- SrCaSi4 in I-4m2, No. 119: DFT (PBEsol) volume of the conventional unit cell 251.8 Å³, number of formula units Z 2
- BaTeO3 in P21/m: PBEsol+D3(BJ) volume of the conventional unit cell 174.4 Å³, number of formula units Z 2
- Cu2RuBr6 in R-3, No. 148: r²SCAN+rVV10 volume of the conventional unit cell (hexagonal axes) 634.7 Å³, number of atoms in the cell 27, volume per atom 23.51 Å³
- calcium diiodide in Pnnm, No. 58: PET-OMAD-S (machine-learned potential) volume of the conventional unit cell (Z = 2) 238.0 Å³
- BiSbSeTe2 in R3m, No. 160: PET-MAD-S 1.6+D3(BJ) (machine-learned potential) volume of the conventional unit cell (hexagonal axes, Z = 3) 476.0 Å³
- SrPtSb2 in Cmcm: r²SCAN+rVV10 volume of the conventional unit cell 425.0 Å³, number of atoms in the cell 16
- SnGeBi2Sb2Te8 in P2, No. 3: DFT (PBE) volume of the conventional unit cell 490.0 Å³, number of atoms in the cell 14, volume per atom 35.00 Å³
- MgCd2Sn2Se5 in R3m, No. 160: rMS-RPBEl volume of the conventional unit cell (hexagonal axes, 30 atoms) 738.4 Å³, volume per atom 24.61 Å³
- Na3RhF6 in P21/c: DFT (PBEsol) volume of the conventional unit cell (20 atoms) 254.2 Å³
- Ru4Co2PdNi in Amm2, No. 38: PET-OMat-S (machine-learned potential) volume of the conventional unit cell (16 atoms) 206.3 Å³
- MgCdZn2Se4 in Pmm2, No. 25: DFT (PBEsol) volume of the conventional unit cell (8 atoms) 197.6 Å³, volume per atom 24.70 Å³
- Rb2CaMgBi2 in P-4m2: HSE06 hybrid DFT volume of the conventional unit cell 236.9 Å³, number of atoms in the cell 6, volume per atom 39.48 Å³
- Ge2SbNbO6 in Amm2, No. 38: DFT (PBEsol) volume of the conventional unit cell (20 atoms) 300.8 Å³, volume per atom 15.04 Å³
- ReNBr in P-6m2: rVV10 volume of the conventional unit cell (6 atoms) 89.14 Å³
- Sr3Pd6Sn3As2P in Fmm2, No. 42: r2SCAN meta-GGA volume of the conventional unit cell 1287 Å³, number of formula units Z 4
- Na2PdSe2 in P21/c, No. 14: r²SCAN+rVV10 volume of the conventional unit cell 204.5 Å³, number of formula units Z 2
- CdZn3Se4 in Pm, No. 6: SevenNet-0 (machine-learned potential) volume of the conventional unit cell 201.2 Å³, number of formula units Z 1, volume per atom 25.15 Å³
- PtTe in R-3m, No. 166: r²SCAN+D3(BJ) volume of the conventional unit cell (hexagonal axes) 273.6 Å³, number of atoms in the cell 12
- zirconium(III) nitride in P63/mmc, No. 194: r²SCAN+rVV10 volume of the conventional unit cell (8 atoms) 96.08 Å³, volume per atom 12.01 Å³
- molybdenum sulfoselenide in C2/m, No. 12: GFN1-xTB (tight binding) (remark: doubtful: it relaxed to a cell whose proportions differ from the given one's by over 8%) volume of the conventional unit cell (Z = 8) 457.0 Å³
- HfNiGe in F-43m, No. 216: DFT (PBE) volume of the conventional unit cell 202.3 Å³, number of formula units Z 4
- Co5Si in P4/mmm, No. 123: r2SCAN meta-GGA volume of the conventional unit cell (Z = 2) 128.6 Å³, volume per atom 10.72 Å³
- Ti4NiCu in P4/mmm, No. 123: r2SCAN meta-GGA volume of the conventional unit cell (6 atoms) 89.10 Å³
- GaAl(BO3)2 in R-3, No. 148: HSE06 hybrid DFT volume of the conventional unit cell (hexagonal axes) 246.9 Å³, number of formula units Z 3